Crystal  Space group  Functional  Result
Sr3MoN4  Pbca  r2SCAN meta-GGA  unit cell volume 1181 Å³; number of atoms in the cell 64; volume per atom 18.46 Å³
pseudobrookite MgTi2O5  -  GFN1-xTB (tight binding)  cell volume V (32 atoms) 318.4 Å³; volume per atom 9.949 Å³
CdMnTi2O6  R3  MACE-MPA-0 (machine-learned potential)  unit-cell volume (hexagonal axes) 352.9 Å³; number of atoms in the cell 30
Al3P2As  Imm2  DFT (PBEsol)  cell volume V (Z = 2) 254.6 Å³; volume per atom 21.21 Å³
cubic perovskite CsCaF3  Pm-3m  DFT (PBE)  unit cell volume 95.66 Å³; number of formula units Z 1
Sr3Ni2Sn4O14  C2  PBE+U  volume of the conventional unit cell (46 atoms) 691.8 Å³; volume per atom 15.04 Å³
LiHfSe2  P-3m1  rev-vdW-DF2  cell volume V 79.13 Å³; number of formula units Z 1
B20 CoSi  P213  DFT-LDA  cell volume V 83.00 Å³; number of formula units Z 4; volume per atom 10.37 Å³
PdNiP  P-62m  SevenNet-0 (machine-learned potential)  cell volume 114.5 Å³; number of atoms in the cell 9; volume per atom 12.72 Å³
BiSb2Au3F18  Immm  DFT (PBEsol)  unit cell volume (Z = 2) 991.9 Å³
RuNiCu3Al5  P4mm  DFT (PBEsol)  unit cell volume (10 atoms) 127.3 Å³
RhClIBr  C2  MACE-MPA-0+D3(BJ) (machine-learned potential)  volume of the conventional unit cell (16 atoms) 427.3 Å³; volume per atom 26.70 Å³